Simulation summary

compound; symmetry; theory; result
SnTi2S2SeTe3; P1; rev-vdW-DF2; "volume of the conventional unit cell 235.0 Å³; number of atoms in the cell 9"
GaNiBa; P-6m2; r2SCAN+rVV10; unit cell volume (3 atoms) 74.37 Å³
Nb2SiN; Amm2; GGA-PBE; "unit cell volume 341.7 Å³; number of formula units Z 6"
Ta5Nb3; P4/mmm; GGA-PBEsol; volume of the conventional unit cell (8 atoms) 140.8 Å³
ordered Sc2FeIn0.5Al0.5; Pmmm; MACE-MPA-0 (machine-learned potential); unit cell volume (8 atoms) 145.2 Å³
Ba2CuO2(BO3); C2/m; r²SCAN; cell volume V (36 atoms) 591.1 Å³
MoNbCN; P3m1; GGA-PBEsol; volume of the unit cell (Z = 1) 40.90 Å³
YPt4Al4; P4/nmm; r²SCAN; "unit cell volume 299.5 Å³; number of formula units Z 2"
GaInO3; R3c; MACE-MPA-0 (machine-learned potential); "conventional cell volume (hexagonal axes) 342.9 Å³; number of formula units Z 6; volume per atom 11.43 Å³"
TiHf3N4; P4/mmm; optB88-vdW; "unit cell volume 89.87 Å³; number of formula units Z 1"
SrIn2Bi2; P63/mmc; r²SCAN; "volume of the conventional unit cell 362.5 Å³; number of formula units Z 2"
IOCl; R-3; HSE06+D3; "unit-cell volume (hexagonal axes) 1379 Å³; number of atoms in the cell 54; volume per atom 25.54 Å³"
Cu2NdO4; C2/c; r2SCANh; "conventional cell volume 322.6 Å³; number of formula units Z 4"
CaBeO2; I-42d; vdW-DF3-opt1; "volume of the unit cell 160.6 Å³; number of atoms in the cell 16"
Ge3C; P-4m2; optB88-vdW; unit cell volume (4 atoms) 71.71 Å³
NaMnO4H4; P-1; r2SCAN+rVV10; "unit cell volume 89.20 Å³; number of formula units Z 1; volume per atom 8.920 Å³"
jadeite (AlNaSi2O6); -; r2SCAN+rVV10; "unit-cell volume 398.0 Å³; number of atoms in the cell 40; volume per atom 9.950 Å³"
ordered HgS0.5Te0.5; R3m; PET-OMat-S (machine-learned potential); "unit cell volume (hexagonal axes, 12 atoms) 382.8 Å³; volume per atom 31.90 Å³"
Ca6Al2N; I4/mmm; r²SCAN; "volume of the conventional unit cell 492.5 Å³; number of atoms in the cell 18"
beta-brass (CuZn); Pm-3m; GGA-PBEsol; unit cell volume (2 atoms) 24.73 Å³
Y2LiAsSe2; P-3m1; HSE; "volume of the unit cell 141.7 Å³; number of formula units Z 1"
NaRhSe2; R3m; PET-OMat-S (machine-learned potential); "volume of the conventional unit cell (hexagonal axes) 253.1 Å³; number of formula units Z 3"
AlRu4Nb; F-43m; GGA-PBEsol; "unit-cell volume (Z = 4) 358.0 Å³; volume per atom 14.92 Å³"
TlCa(NO2)3; Cm; HSE; unit cell volume (Z = 2) 362.3 Å³
MnS2; R-3m; r2SCAN+rVV10; "volume of the unit cell (hexagonal axes) 180.8 Å³; number of formula units Z 3"
AgTi3Se6; P-3m1; PBE+D3(BJ); "cell volume V 201.0 Å³; number of formula units Z 1; volume per atom 20.10 Å³"
GaFeCa2O6; P21/c; r2SCAN+U; volume of the unit cell (20 atoms) 211.4 Å³
InBP2; P-4m2; PBEsol+D3(BJ); "volume of the conventional unit cell 68.32 Å³; number of formula units Z 1; volume per atom 17.08 Å³"
alpha-MoO3; Pnma; vdW-DF-cx; "cell volume 207.0 Å³; number of formula units Z 4; volume per atom 12.94 Å³"
VGeP; I4mm; SCAN; "cell volume V (6 atoms) 79.44 Å³; volume per atom 13.24 Å³"
PbNi5As; P4/mmm; HSEsol; "volume of the unit cell 89.01 Å³; number of formula units Z 1"
AgCu4Ti; F-43m; r²SCAN; "conventional cell volume (Z = 4) 315.6 Å³; volume per atom 13.15 Å³"